We ran PET-MAD-S 1.6 (machine-learned potential) on 1H-CaAlSi in P-6m2 and found that its conventional cell volume (3 atoms) is 66.87 Å³.
When tetragonal CsSrTeCl in P4/nmm is calculated with r2SCAN+rVV10, the conventional cell volume (8 atoms) is 306.3 Å³.
When rock-salt InP is calculated with PET-MAD-S 1.6 (machine-learned potential), the conventional cell volume is 165.6 Å³ and the number of atoms in the cell is 8.
We ran r2SCAN+rVV10 on orthorhombic InOBr in Pmmn and found that its conventional cell volume (6 atoms) is 127.4 Å³.
We ran DFT (r2SCAN) on monoclinic Na2Li2RhO4 in C2/m and found that its conventional cell volume (Z = 2) is 198.0 Å³.
When orthorhombic Ti3Ir2NiGa2Si in Amm2 is calculated with SevenNet-l3i5 (machine-learned potential), the conventional cell volume is 258.9 Å³ and the number of formula units Z is 2.
We ran DFT (r2SCAN) on orthorhombic GaSi2P in Pmn21 and found that its conventional cell volume (8 atoms) is 161.6 Å³.
We ran r2SCAN+U on trigonal Cr2Mo4O9 in P-3c1 and found that its conventional cell volume is 336.0 Å³ and its number of atoms in the cell is 30.